DFT results

[r2SCAN meta-GGA] monoclinic Ba4PdAg2 in #12: hull distance = 30 meV atom⁻¹, cohesive energy per atom = 2.89 eV/atom, DOS at E_F = 0.60 per eV per atom, band value of the electronic specific heat coefficient = 9.87 mJ/(mol K²), density ρ = 5.11 g/cc
[r2SCAN meta-GGA] Ca3Cu4 in Cmcm: hull distance = 9 meV atom⁻¹, cohesive energy per atom = 3.22 eV/atom, DOS at E_F = 0.54 per eV per atom, band value of the electronic specific heat coefficient = 8.89 mJ/(mol K²), density ρ = 4.25 g/cc
[r2SCAN meta-GGA] monoclinic CaNi2Sn2 in #12: hull distance = 22 meV atom⁻¹, cohesive energy per atom = 3.97 eV/atom, DOS at E_F = 0.56 per eV per atom, band value of the electronic specific heat coefficient = 6.60 mJ/(mol K²), density ρ = 6.49 g/cc, ΔE_f with SOC = -0.392 eV/atom
[r2SCAN meta-GGA] Sc3PdGa2 in P4/mmm: hull distance = 16 meV atom⁻¹, cohesive energy per atom = 4.39 eV/atom, DOS at E_F = 0.37 per eV per atom, band value of the electronic specific heat coefficient = 5.28 mJ/(mol K²), density ρ = 5.72 g/cc
[r2SCAN meta-GGA] tetragonal NdScGe in #139: hull distance = 0.0 meV atom⁻¹, DOS at E_F = 0.49 per eV per atom, band value of the electronic specific heat coefficient = 3.48 mJ/(mol K²), density ρ = 5.84 g/cc, μ_net without 4f moments = 1 μB per formula unit
[r2SCAN meta-GGA] orthorhombic Y2RhIn3 in #25: hull distance = 114 meV atom⁻¹, cohesive energy per atom = 4.12 eV/atom, DOS at E_F = 0.51 per eV per atom, band value of the electronic specific heat coefficient = 7.20 mJ/(mol K²), density ρ = 7.24 g/cc
[r2SCAN+U+rVV10] CrOBr2 in Immm: hull distance = 219 meV atom⁻¹, DOS at E_F = 0.19 per eV per atom, band value of the electronic specific heat coefficient = 1.76 mJ/(mol K²), density ρ = 4.67 g/cc
[r2SCAN meta-GGA] Y3Rh3Ga in Cmcm: hull distance = 22 meV atom⁻¹, cohesive energy per atom = 5.39 eV/atom, DOS at E_F = 0.55 per eV per atom, band value of the electronic specific heat coefficient = 9.03 mJ/(mol K²), density ρ = 7.51 g/cc
[r2SCAN+rVV10] monoclinic Ba3Zn2Bi4 in #12: hull distance = 20 meV atom⁻¹, cohesive energy per atom = 3.03 eV/atom, DOS at E_F = 0.16 per eV per atom, band value of the electronic specific heat coefficient = 3.42 mJ/(mol K²), density ρ = 7.29 g/cc, ΔE_f with SOC = -0.776 eV/atom
[r2SCAN meta-GGA] rhombohedral Fe3Ir in #166: hull distance = 57 meV atom⁻¹, cohesive energy per atom = 5.39 eV/atom, DOS at E_F = 0.39 per eV per atom, band value of the electronic specific heat coefficient = 3.68 mJ/(mol K²), density ρ = 11.65 g/cc, ΔE_f with SOC = -0.107 eV/atom
[r2SCAN meta-GGA] tetragonal Ti3MnIr2 in #123: hull distance = 48 meV atom⁻¹, cohesive energy per atom = 5.98 eV/atom, DOS at E_F = 0.75 per eV per atom, band value of the electronic specific heat coefficient = 10.62 mJ/(mol K²), density ρ = 11.37 g/cc, ΔE_f with SOC = -0.723 eV/atom
[r2SCAN meta-GGA] tetragonal Sr2In7Si in #115: hull distance = 91 meV atom⁻¹, cohesive energy per atom = 2.81 eV/atom, DOS at E_F = 0.22 per eV per atom, band value of the electronic specific heat coefficient = 5.1 mJ/(mol K²), density ρ = 5.90 g/cc
[r2SCAN meta-GGA] orthorhombic LaNi5Ge2 in #71: hull distance = 70 meV atom⁻¹, cohesive energy per atom = 4.75 eV/atom, DOS at E_F = 0.62 per eV per atom, band value of the electronic specific heat coefficient = 11.76 mJ/(mol K²), density ρ = 8.25 g/cc
[r2SCAN+rVV10] tetragonal IrOCl3 in #136: hull distance = 19 meV atom⁻¹, cohesive energy per atom = 3.52 eV/atom, DOS at E_F = 0.49 per eV per atom, band value of the electronic specific heat coefficient = 5.80 mJ/(mol K²), density ρ = 5.19 g/cc, ΔE_f with SOC = -0.667 eV/atom
[r2SCAN meta-GGA] orthorhombic Zr3Ir2PdZn2Al in #38: hull distance = 9 meV atom⁻¹, cohesive energy per atom = 5.47 eV/atom, DOS at E_F = 0.67 per eV per atom, band value of the electronic specific heat coefficient = 14.13 mJ/(mol K²), density ρ = 9.92 g/cc, ΔE_f with SOC = -0.807 eV/atom
[r2SCAN+rVV10] Sr3In2Bi4 in C2/c: hull distance = 43 meV atom⁻¹, cohesive energy per atom = 3.08 eV/atom, DOS at E_F = 0.006 per eV per atom, band value of the electronic specific heat coefficient = 0.135 mJ/(mol K²), density ρ = 6.73 g/cc, ΔE_f with SOC = -0.698 eV/atom
[r2SCAN+rVV10] monoclinic BaPu4S8 in #12: hull distance = 116 meV atom⁻¹, cohesive energy per atom = 5.16 eV/atom, DOS at E_F = 0.77 per eV per atom, band value of the electronic specific heat coefficient = 23.5 mJ/(mol K²), density ρ = 5.47 g/cc, ΔE_f with SOC = -1.969 eV/atom
[r2SCAN+rVV10] rhombohedral Ca2CoIr in #160: hull distance = 79 meV atom⁻¹, cohesive energy per atom = 4.43 eV/atom, DOS at E_F = 0.44 per eV per atom, band value of the electronic specific heat coefficient = 4.20 mJ/(mol K²), density ρ = 5.20 g/cc, ΔE_f with SOC = -0.164 eV/atom
[r2SCAN meta-GGA] tetragonal NiCu2Au in #123: hull distance = 78 meV atom⁻¹, cohesive energy per atom = 3.92 eV/atom, DOS at E_F = 0.36 per eV per atom, band value of the electronic specific heat coefficient = 3.36 mJ/(mol K²), density ρ = 12.52 g/cc, ΔE_f with SOC = 0.035 eV/atom
[r2SCAN meta-GGA] Pd3Pt2 in I4/mmm: hull distance = 12 meV atom⁻¹, cohesive energy per atom = 4.76 eV/atom, DOS at E_F = 1.46 per eV per atom, band value of the electronic specific heat coefficient = 17.25 mJ/(mol K²), density ρ = 15.63 g/cc, ΔE_f with SOC = -0.027 eV/atom
[r2SCAN meta-GGA] triclinic NiSn2 in #2: hull distance = 89 meV atom⁻¹, cohesive energy per atom = 3.78 eV/atom, DOS at E_F = 0.48 per eV per atom, band value of the electronic specific heat coefficient = 3.39 mJ/(mol K²), density ρ = 8.06 g/cc, ΔE_f with SOC = -0.047 eV/atom
[r2SCAN meta-GGA] Sc3Ni5Ga6 in Pmmn: hull distance = 30 meV atom⁻¹, cohesive energy per atom = 4.34 eV/atom, DOS at E_F = 0.55 per eV per atom, band value of the electronic specific heat coefficient = 18.1 mJ/(mol K²), density ρ = 6.90 g/cc
[r2SCAN meta-GGA] CaYMg in P4/nmm: hull distance = 26 meV atom⁻¹, cohesive energy per atom = 2.69 eV/atom, DOS at E_F = 0.88 per eV per atom, band value of the electronic specific heat coefficient = 6.24 mJ/(mol K²), density ρ = 2.60 g/cc
[r2SCAN meta-GGA] trigonal Mg3Ag2Zn2Ga4 in #164: hull distance = 73 meV atom⁻¹, cohesive energy per atom = 2.36 eV/atom, DOS at E_F = 0.30 per eV per atom, band value of the electronic specific heat coefficient = 7.7 mJ/(mol K²), density ρ = 5.75 g/cc